At the PET-MAD-S 1.6 (machine-learned potential) level, Y2P (space group P4/nmm) shows a VRH shear modulus G of 48.50 GPa, a Hill-averaged Young's modulus of 118.2 GPa, a stiffness matrix element C11 of 115.4 GPa, a stiffness matrix element C12 of 47.55 GPa, a stiffness matrix element C13 of 35.61 GPa and a stiffness matrix element C33 of 165.1 GPa. According to MACE-MPA-0 (machine-learned potential), MnAlSi (space group Pnma) has a VRH shear modulus G of 105.7 GPa, a Hill-averaged Young's modulus of 260.9 GPa, a Poisson's ratio νH in the Hill approximation of 0.235, a longitudinal sound velocity vl (polycrystalline) of 7.715 km s⁻¹, a transverse acoustic velocity vT in polycrystalline form of 4.541 km s⁻¹ and a Debye characteristic temperature from elastic data of 656.6 K.